DFT results

[EAM (force field)] cubic WPd₁₂ (Im3̄, cubic): cell volume V = 413.0 Å³, number of atoms in the cell = 26, volume per atom = 15.89 Å³
[r2SCAN] monoclinic Rb₃ReBr₂F₆ (C2/m, monoclinic): unit cell volume = 695.8 Å³, number of atoms in the cell = 24
[r2SCAN] Ba2HfO4 (I4/mmm): unit-cell volume (14 atoms) = 234.0 Å³
[HSE06] rhombohedral CaGa₂P₂ (R3̄m, rhombohedral): unit cell volume (hexagonal axes) = 316.6 Å³, number of atoms in the cell = 15
[r2SCAN] tetragonal LiBaVO₄ (I4̄, tetragonal): unit cell volume (Z = 2) = 216.4 Å³
[r2SCAN] HfZr4N5 (Immm): cell volume = 239.1 Å³, number of formula units Z = 2
[optB86b-vdW] monoclinic ZrTe₂Se (P2₁/m, monoclinic): unit cell volume (Z = 2) = 219.8 Å³
[r2SCAN] Ba2Mo2N5 (C2/m): cell volume (Z = 2) = 302.2 Å³
[PBE] tetragonal TaSbO₅ (I4mm, tetragonal): conventional cell volume (Z = 2) = 265.1 Å³, volume per atom = 18.93 Å³
[SevenNet-0 (machine-learned potential)] rhombohedral CdSe (R3m, rhombohedral): unit cell volume (hexagonal axes, 24 atoms) = 719.2 Å³, volume per atom = 29.97 Å³
[HSE06] Li4SrAs2 (R-3m): unit cell volume (hexagonal axes) = 400.9 Å³, number of formula units Z = 3
[r2SCAN] Cu3Au-type MnPt₃: unit cell volume (Z = 1) = 59.76 Å³
[r2SCAN] monoclinic Cs₂GeSe₄ (C2/m, monoclinic): unit cell volume = 1046 Å³, number of formula units Z = 4
[SevenNet-l3i5 (machine-learned potential)] hexagonal ordered Si₀.₅Sn₀.₅ (P6₃/mmc, hexagonal): conventional cell volume = 92.32 Å³, number of atoms in the cell = 4
[r2SCAN] rhombohedral Fe₃RhSi₄ (R3, rhombohedral): unit cell volume (hexagonal axes) = 275.8 Å³, number of formula units Z = 3
[PBEsol] monoclinic AlIn₂N₂Sb (Cm, monoclinic): conventional cell volume = 221.8 Å³, number of atoms in the cell = 12